Simulation summary

HSE06 + spin-orbit coupling gives holes in Ca2Zr3O8 (space group C2/m) a Seebeck coefficient at 600 K (doping 1e+18 per cm³) of 802 μV/K, a Seebeck coefficient at 600 K (doping 1e+19 per cm³) of 604 μV/K, a Seebeck coefficient at 600 K (doping 1e+20 per cm³) of 406 μV/K and a Seebeck coefficient at 600 K (doping 1e+21 per cm³) of 207 μV/K.